compound & symmetry & functional & main component V$_{zz}$ of the EFG tensor at Cu [×10²¹ V/m²] & quadrupole asymmetry parameter for copper & Cu NQCC (absolute value) [MHz] & Cu NQR frequency ν$_{NQR}$ (highest line) [MHz] \\
\hline
CuNi$_{5}$Br$_{12}$ & C2/m, #12 & r²SCAN+U+rVV10 & 18.2 & 0.02 & 96.6 & 48.3 \\